Computed values

| Compound | Space group | Case | Functional | Remark | Absolute Seebeck coefficient S(T = 300 K) at doping level N = 1e+18 cm⁻³ [uV/K] | Absolute Seebeck coefficient S(T = 300 K) at doping level N = 1e+19 cm⁻³ [uV/K] | Absolute Seebeck coefficient S(T = 300 K) at doping level N = 1e+20 cm⁻³ [uV/K] | Absolute Seebeck coefficient S(T = 300 K) at doping level N = 1e+21 cm⁻³ [uV/K] |
|---|---|---|---|---|---|---|---|---|
| Li4P4O8N4H4·4H2O | P-1 | valence-band holes | HSE06 + SOC | The holes are so heavy that they may hop rather than move in bands, which the calculation assumes | 748 | 549 | 350 | 139 |
| SrTaSbO6 | P-31c | electrons | r2SCAN + SOC | - | -578 | -380 | -182 | -30 |